Calculated properties

CsIrCl6 [R-3m]
functional: r²SCAN+rVV10
magnetic moment: 2.0 μB/formula unit